## Pd2Pt2Cu in Immm
DFT-r2SCAN results
energy above the ground-state hull: 28 meV/atom
cohesive energy of the solid: 4.76 eV/atom
density of states at the Fermi energy: 1.24 per eV per atom
band-structure Sommerfeld coefficient γ_band: 14.55 mJ/(mol K²)
D_calc: 15.31 g cm⁻³
DFT+SOC formation energy: -0.071 eV/atom

## Sc2IrGa8 in P4/mmm
DFT-r2SCAN results
energy above the ground-state hull: 1 meV/atom
cohesive energy of the solid: 3.98 eV/atom
density of states at the Fermi energy: 0.32 per eV per atom
band-structure Sommerfeld coefficient γ_band: 8.4 mJ/(mol K²)
D_calc: 7.47 g cm⁻³
DFT+SOC formation energy: -0.535 eV/atom

## ScInSe2 in P6_3/mmc
r2SCAN+rVV10, harmonic, at constant volume results
constant-volume heat capacity at 298 K (r2SCAN, harmonic approximation): 96.0 J/(mol K)

## B2 RuAl in Pm-3m
PBEsol+DMFT results
electronic specific heat coefficient: 4.554 mJ/(mol K²)

## Nd2Zn6Ge3 in P-62m
PBEsol, quasi-harmonic to first order, at constant pressure, with the electrons' part, if any results
molar heat capacity Cp at 300 K using the PBEsol functional: 272 J/(mol K)

## MnHf4N5 in I4/m
DFT-r2SCAN results
energy above the ground-state hull: 21 meV/atom
cohesive energy of the solid: 6.94 eV/atom
density of states at the Fermi energy: 0.19 per eV per atom
band-structure Sommerfeld coefficient γ_band: 4.4 mJ/(mol K²)
D_calc: 12.17 g cm⁻³
DFT+SOC formation energy: -1.675 eV/atom

## Hf2Fe3Ga4 in Fmmm
DFT-r2SCAN results
energy above the ground-state hull: 21 meV/atom
cohesive energy of the solid: 4.58 eV/atom
density of states at the Fermi energy: 0.34 per eV per atom
band-structure Sommerfeld coefficient γ_band: 7.11 mJ/(mol K²)
D_calc: 9.92 g cm⁻³
DFT+SOC formation energy: -0.347 eV/atom

## InVF4 in C2/c
r2SCAN+U results
isochoric molar heat capacity at 50 K: 37.8 J/(mol K)
isochoric molar heat capacity at 100 K: 73.8 J/(mol K)
isochoric molar heat capacity at 200 K: 112.2 J/(mol K)
isochoric molar heat capacity at 298 K: 129.0 J/(mol K)
isochoric molar heat capacity at 600 K: 144.0 J/(mol K)
isochoric molar heat capacity at 1000 K: 147.6 J/(mol K)